1. orthorhombic Ba$_2$AgSe$_3$ (space group #63): r2SCAN+rVV10 energy above the ground-state hull 119 meV atom⁻¹, atomisation energy per atom 4.15 eV per atom, density of states at the Fermi level 0.62 per eV per atom, γ$_{band}$ 8.76 mJ/(mol K²), density 5.55 g/cm³
2. rhombohedral Ti$_3$Fe$_8$Si (space group #160): r2SCAN energy above the ground-state hull 126 meV atom⁻¹, atomisation energy per atom 4.84 eV per atom, density of states at the Fermi level 0.56 per eV per atom, γ$_{band}$ 15.8 mJ/(mol K²), density 6.61 g/cm³
3. tetragonal HfTa$_2$Si$_2$ (space group #127): r2SCAN energy above the ground-state hull 65 meV atom⁻¹, atomisation energy per atom 7.02 eV per atom, density of states at the Fermi level 0.21 per eV per atom, γ$_{band}$ 2.50 mJ/(mol K²), density 12.22 g/cm³, SOC-corrected formation energy -0.704 eV per atom
4. orthorhombic PtAl$_3$ (space group #63): r2SCAN energy above the ground-state hull 57 meV atom⁻¹, atomisation energy per atom 4.79 eV per atom, density of states at the Fermi level 0.27 per eV per atom, γ$_{band}$ 2.52 mJ/(mol K²), density 7.03 g/cm³, SOC-corrected formation energy -0.672 eV per atom
5. Ba2PtAg3 (space group Fmmm): r2SCAN energy above the ground-state hull 32 meV atom⁻¹, atomisation energy per atom 3.48 eV per atom, density of states at the Fermi level 0.36 per eV per atom, γ$_{band}$ 5.10 mJ/(mol K²), density 7.73 g/cm³, SOC-corrected formation energy -0.397 eV per atom
6. NbV2W (space group P4/mmm): r2SCAN energy above the ground-state hull 80 meV atom⁻¹, atomisation energy per atom 5.94 eV per atom, density of states at the Fermi level 1.15 per eV per atom, γ$_{band}$ 10.88 mJ/(mol K²), density 10.43 g/cm³, SOC-corrected formation energy -0.001 eV per atom
7. orthorhombic V$_{12}$GaAs$_3$ (space group #47): r2SCAN energy above the ground-state hull 13 meV atom⁻¹, atomisation energy per atom 4.67 eV per atom, density of states at the Fermi level 1.01 per eV per atom, γ$_{band}$ 38.1 mJ/(mol K²), density 7.15 g/cm³
8. tetragonal La$_2$IrPt$_3$Sn$_4$ (space group #115): r2SCAN energy above the ground-state hull 29 meV atom⁻¹, atomisation energy per atom 5.39 eV per atom, density of states at the Fermi level 0.58 per eV per atom, γ$_{band}$ 13.6 mJ/(mol K²), density 11.29 g/cm³, SOC-corrected formation energy -0.869 eV per atom
9. orthorhombic ScRh$_2$Ir (space group #65): r2SCAN energy above the ground-state hull 86 meV atom⁻¹, atomisation energy per atom 6.08 eV per atom, density of states at the Fermi level 0.73 per eV per atom, γ$_{band}$ 6.92 mJ/(mol K²), density 12.41 g/cm³, SOC-corrected formation energy -0.572 eV per atom
10. tetragonal Ba$_2$Sr$_2$Pt (space group #123): r2SCAN energy above the ground-state hull 35 meV atom⁻¹, atomisation energy per atom 3.11 eV per atom, density of states at the Fermi level 0.72 per eV per atom, γ$_{band}$ 8.45 mJ/(mol K²), density 4.39 g/cm³, SOC-corrected formation energy -0.407 eV per atom
11. Y3In (space group I4/mmm): r2SCAN energy above the ground-state hull 62 meV atom⁻¹, atomisation energy per atom 4.00 eV per atom, density of states at the Fermi level 0.70 per eV per atom, γ$_{band}$ 6.64 mJ/(mol K²), density 5.46 g/cm³
12. cubic Li$_2$RhGa (space group #216): r2SCAN energy above the ground-state hull 0.0 meV atom⁻¹, atomisation energy per atom 3.35 eV per atom, density of states at the Fermi level 0.31 per eV per atom, γ$_{band}$ 2.92 mJ/(mol K²), density 5.91 g/cm³
13. tetragonal Hf$_5$Cu$_3$ (space group #123): r2SCAN energy above the ground-state hull 33 meV atom⁻¹, atomisation energy per atom 5.56 eV per atom, density of states at the Fermi level 0.65 per eV per atom, γ$_{band}$ 12.24 mJ/(mol K²), density 12.43 g/cm³, SOC-corrected formation energy -0.131 eV per atom
14. Lu5In3 (space group P63/mcm): r2SCAN energy above the ground-state hull 7 meV atom⁻¹, atomisation energy per atom 4.05 eV per atom, density of states at the Fermi level 1.02 per eV per atom, γ$_{band}$ 19.20 mJ/(mol K²), density 9.43 g/cm³
15. monoclinic Sn$_4$SbSeS$_2$ (space group #10): r2SCAN+rVV10 energy above the ground-state hull 110 meV atom⁻¹, atomisation energy per atom 3.46 eV per atom, density of states at the Fermi level 0.34 per eV per atom, γ$_{band}$ 6.40 mJ/(mol K²), density 5.99 g/cm³, SOC-corrected formation energy -0.266 eV per atom
16. rhombohedral strontium subnitride (Sr$_2$N) (space group #166): r2SCAN+rVV10 energy above the ground-state hull 0.0 meV atom⁻¹, atomisation energy per atom 3.62 eV per atom, density of states at the Fermi level 0.29 per eV per atom, γ$_{band}$ 2.07 mJ/(mol K²), density 3.57 g/cm³; vs experiment: density = 3.547 g/cm³ (X-ray)
17. tetragonal Cu$_3$Ga (space group #139): r2SCAN energy above the ground-state hull 7 meV atom⁻¹, atomisation energy per atom 3.73 eV per atom, density of states at the Fermi level 0.28 per eV per atom, γ$_{band}$ 2.60 mJ/(mol K²), density 8.91 g/cm³
18. orthorhombic CaPd$_5$Ga$_7$ (space group #44): r2SCAN energy above the ground-state hull 76 meV atom⁻¹, atomisation energy per atom 3.85 eV per atom, density of states at the Fermi level 0.36 per eV per atom, γ$_{band}$ 11.2 mJ/(mol K²), density 8.24 g/cm³
19. tetragonal Zr$_2$MoGa (space group #123): r2SCAN energy above the ground-state hull 68 meV atom⁻¹, atomisation energy per atom 5.33 eV per atom, density of states at the Fermi level 0.58 per eV per atom, γ$_{band}$ 5.44 mJ/(mol K²), density 7.70 g/cm³
20. Co4GaS8 (space group F-43m): r2SCAN energy above the ground-state hull 42 meV atom⁻¹, atomisation energy per atom 4.01 eV per atom, density of states at the Fermi level 0.77 per eV per atom, γ$_{band}$ 23.7 mJ/(mol K²), density 4.31 g/cm³
21. cubic TaNb$_2$W (space group #216): r2SCAN energy above the ground-state hull 20 meV atom⁻¹, atomisation energy per atom 7.23 eV per atom, density of states at the Fermi level 1.03 per eV per atom, γ$_{band}$ 9.72 mJ/(mol K²), density 13.17 g/cm³, SOC-corrected formation energy -0.028 eV per atom
22. hexagonal Y$_3$Ni$_{13}$B$_2$ (space group #191): r2SCAN energy above the ground-state hull 2 meV atom⁻¹, atomisation energy per atom 5.14 eV per atom, density of states at the Fermi level 0.51 per eV per atom, γ$_{band}$ 21.8 mJ/(mol K²), density 7.74 g/cm³
23. cubic MnRuPtAl (space group #216): r2SCAN energy above the ground-state hull 45 meV atom⁻¹, atomisation energy per atom 5.42 eV per atom, density of states at the Fermi level 0.33 per eV per atom, γ$_{band}$ 3.08 mJ/(mol K²), density 11.3 g/cm³, SOC-corrected formation energy -0.709 eV per atom
24. Y5Ag (space group P4/mmm): r2SCAN energy above the ground-state hull 49 meV atom⁻¹, atomisation energy per atom 3.97 eV per atom, density of states at the Fermi level 0.97 per eV per atom, γ$_{band}$ 13.68 mJ/(mol K²), density 5.04 g/cm³
25. Mn3Sn2S2 (space group R-3m): r2SCAN energy above the ground-state hull 239 meV atom⁻¹, atomisation energy per atom 3.58 eV per atom, density of states at the Fermi level 0.45 per eV per atom, γ$_{band}$ 7.35 mJ/(mol K²), density 5.70 g/cm³, SOC-corrected formation energy -0.414 eV per atom
26. tetragonal Ru$_4$RhAl$_5$ (space group #123): r2SCAN energy above the ground-state hull 7 meV atom⁻¹, atomisation energy per atom 5.68 eV per atom, density of states at the Fermi level 0.64 per eV per atom, γ$_{band}$ 15.2 mJ/(mol K²), density 8.05 g/cm³
27. orthorhombic LiCe$_2$NiS$_5$ (space group #36): r2SCAN energy above the ground-state hull 58 meV atom⁻¹, atomisation energy per atom 4.90 eV per atom, density of states at the Fermi level 0.77 per eV per atom, γ$_{band}$ 16.29 mJ/(mol K²), density 4.72 g/cm³
28. monoclinic La$_2$AuZn$_2$ (space group #12): r2SCAN energy above the ground-state hull 58 meV atom⁻¹, atomisation energy per atom 3.39 eV per atom, density of states at the Fermi level 0.70 per eV per atom, γ$_{band}$ 8.25 mJ/(mol K²), density 8.10 g/cm³, SOC-corrected formation energy -0.558 eV per atom
29. monoclinic Y$_6$AsP$_3$Se$_2$ (space group #12): r2SCAN energy above the ground-state hull 0.0 meV atom⁻¹, atomisation energy per atom 5.56 eV per atom, density of states at the Fermi level 0.28 per eV per atom, γ$_{band}$ 7.8 mJ/(mol K²), density 5.05 g/cm³
30. yttrium gold nitride (Y₃AuN) (space group Cmcm): r2SCAN energy above the ground-state hull 64 meV atom⁻¹, atomisation energy per atom 5.26 eV per atom, density of states at the Fermi level 0.53 per eV per atom, γ$_{band}$ 6.20 mJ/(mol K²), density 7.38 g/cm³, SOC-corrected formation energy -1.164 eV per atom
31. monoclinic Y$_4$FeSb (space group #15): r2SCAN energy above the ground-state hull 104 meV atom⁻¹, atomisation energy per atom 4.34 eV per atom, density of states at the Fermi level 0.51 per eV per atom, γ$_{band}$ 7.20 mJ/(mol K²), density 5.34 g/cm³, SOC-corrected formation energy -0.393 eV per atom
32. orthorhombic YSc$_2$ (space group #63): r2SCAN energy above the ground-state hull 40 meV atom⁻¹, atomisation energy per atom 4.02 eV per atom, density of states at the Fermi level 0.88 per eV per atom, γ$_{band}$ 6.24 mJ/(mol K²), density 3.56 g/cm³